Computed values

Compound, Symmetry, Method, Lowest zone-center optical phonon frequency (negative if imaginary) [1/cm]
Sc2TaAsO8, Cmmm, SevenNet-l3i5 (machine-learned potential), 75.82